{"formula": "Zr3TeBr7", "sg": "#156", "xc": "r²SCAN+rVV10", "unit cell volume (11 atoms) [Å³]": 332.3, "volume per atom [Å³]": 30.21}
{"formula": "ordered Ba0.2Sr0.4Ca0.4O", "sg": "#12", "xc": "TM", "unit cell volume (20 atoms) [Å³]": 333.3, "volume per atom [Å³]": 16.67}
{"formula": "KMnFeS3", "sg": "#20", "xc": "r2SCAN", "volume of the unit cell (24 atoms) [Å³]": 634.6}
{"formula": "ErY2CuO6", "sg": "#12", "xc": "r2SCAN", "cell volume V (Z = 2) [Å³]": 270.0}
{"formula": "L12 Zr3Al", "xc": "PBE0", "volume of the conventional unit cell [Å³]": 83.24, "number of formula units Z": 1, "volume per atom [Å³]": 20.81}
{"formula": "AgInI4", "sg": "I-4", "xc": "r²SCAN+rVV10", "unit cell volume [Å³]": 480.1, "number of formula units Z": 2, "volume per atom [Å³]": 40.01}
{"formula": "Li3Ag3Sn2", "sg": "#25", "xc": "SevenNet-0 (machine-learned potential)", "conventional cell volume [Å³]": 147.7, "number of atoms in the cell": 8}
{"formula": "PbTiO2", "sg": "P2/c", "xc": "r²SCAN+U+rVV10", "volume of the conventional unit cell [Å³]": 1238, "number of atoms in the cell": 80}
{"formula": "Ti2TaAg3", "sg": "#123", "xc": "PBEsol", "conventional cell volume (Z = 1) [Å³]": 98.67}
{"formula": "beryllium sulfide", "sg": "#136", "xc": "SevenNet-l3i5 (machine-learned potential)", "unit cell volume [Å³]": 121.1, "number of formula units Z": 4, "volume per atom [Å³]": 15.14}
{"formula": "In6N2AsPSb2", "sg": "#8", "xc": "r2SCAN", "volume of the unit cell (24 atoms) [Å³]": 607.3, "volume per atom [Å³]": 25.30}
{"formula": "WSSe", "sg": "#187", "xc": "PBE+D3(BJ)", "cell volume V [Å³]": 111.5, "number of atoms in the cell": 6}
{"formula": "Si3GeO8", "sg": "R-3", "xc": "PET-OMat-S (machine-learned potential)", "volume of the conventional unit cell (hexagonal axes) [Å³]": 284.2, "number of formula units Z": 3}
{"formula": "La6AsSe5", "sg": "#12", "xc": "r²SCAN+rVV10", "volume of the unit cell (Z = 2) [Å³]": 679.9}
{"formula": "Li3UO4", "sg": "#139", "xc": "MACE-MPA-0 (machine-learned potential)", "unit cell volume [Å³]": 172.7, "number of formula units Z": 2, "volume per atom [Å³]": 10.79}
{"formula": "CaZn2P2", "sg": "#164", "xc": "r2SCAN", "volume of the conventional unit cell (5 atoms) [Å³]": 95.05}
{"formula": "BiSF", "sg": "#62", "xc": "PET-MAD-S 1.6+D3(BJ) (machine-learned potential)", "cell volume V (12 atoms) [Å³]": 224.7, "volume per atom [Å³]": 18.72}
{"formula": "HfTi2PtAu2Al3", "sg": "Amm2", "xc": "r2SCAN", "unit cell volume [Å³]": 305.7, "number of atoms in the cell": 18}
{"formula": "HgZnSSe", "sg": "#156", "xc": "PBEsol", "unit cell volume [Å³]": 94.72, "number of formula units Z": 1}
{"formula": "magnesium oxide", "sg": "#87", "xc": "HSE06", "cell volume [Å³]": 224.7, "number of formula units Z": 8, "volume per atom [Å³]": 14.05}
{"formula": "ZrRhSb", "sg": "F-43m", "xc": "SCAN+rVV10", "unit cell volume [Å³]": 245.0, "number of formula units Z": 4}
{"formula": "ZrScP4", "sg": "#191", "xc": "PBEsol", "conventional cell volume [Å³]": 96.29, "number of atoms in the cell": 6}
{"formula": "Mn3Al4Cr2O12", "sg": "#141", "xc": "r²SCAN+U", "volume of the conventional unit cell [Å³]": 852.6, "number of formula units Z": 4}
{"formula": "FeSi-type RhSn", "xc": "PET-OMAD-S (machine-learned potential)", "unit-cell volume [Å³]": 134.5, "number of atoms in the cell": 8}